Within r2SCAN+rVV10, Ta<sub>2</sub>ZrO<sub>7</sub> (P2<sub>1</sub>/c) is found to have a unit cell volume (Z = 4) of 400.4 Å³.
Within MACE-MPA-0 (machine-learned potential), Zr<sub>3</sub>GeSn<sub>2</sub> (Cm) is found to have a volume of the unit cell of 263.0 Å³, a number of atoms in the cell of 12 and a volume per atom of 21.92 Å³.
Within r2SCAN+rVV10, Sb<sub>2</sub>Te<sub>2</sub>S (R-3m) is found to have a volume of the unit cell (hexagonal axes) of 449.5 Å³ and a number of atoms in the cell of 15.
SnAgBa (C2) was studied in MACE-MPA-0 (machine-learned potential), where its unit cell volume (Z = 4) equals 368.3 Å³.
Within PET-MAD-S 1.6+D3(BJ) (machine-learned potential), Mg<sub>3</sub>CdS<sub>3</sub>Se (P3m1) is found to have a unit-cell volume of 190.5 Å³ and a number of formula units Z of 1.
Within r²SCAN, ZnBaAsF (P4/nmm) is found to have a cell volume of 171.4 Å³ and a number of formula units Z of 2.
MgCa<sub>2</sub>Se<sub>3</sub> (P-3m1) was studied in SevenNet-0 (machine-learned potential), where its volume of the unit cell equals 146.7 Å³ and its number of formula units Z equals 1.
Within SevenNet-0+D3(BJ) (machine-learned potential), SnSiO<sub>4</sub> (C2) is found to have a unit cell volume (24 atoms) of 420.7 Å³.
Within r²SCAN, AgAlTe2 (Cm) is found to have a unit cell volume (8 atoms) of 249.9 Å³ and a volume per atom of 31.23 Å³.
Within r²SCAN, ZnIn2Te2Se2 (C2) is found to have a cell volume of 435.1 Å³ and a number of atoms in the cell of 14.
Sr4MgSiTe2Se (P4/nmm) was studied in r2SCAN+rVV10, where its unit cell volume (18 atoms) equals 576.4 Å³ and its volume per atom equals 32.02 Å³.
ZnMg<sub>5</sub> (Pmma) was studied in MACE-MPA-0 (machine-learned potential), where its cell volume (12 atoms) equals 256.6 Å³.
Within r²SCAN, cubic scandium nitride is found to have a unit cell volume of 91.61 Å³, a number of formula units Z of 4 and a volume per atom of 11.45 Å³.
Within r2SCAN+U, Cu<sub>4</sub>BrCl<sub>5</sub> (Pmmn) is found to have a unit-cell volume (20 atoms) of 424.2 Å³.
Within SevenNet-0 (machine-learned potential), TiSnPb<sub>2</sub>O<sub>6</sub> (Pmm2) is found to have a unit cell volume (Z = 1) of 137.7 Å³.
Within GGA-PBEsol, CrRh2 (Pnma) is found to have a cell volume (Z = 4) of 152.9 Å³ and a volume per atom of 12.74 Å³.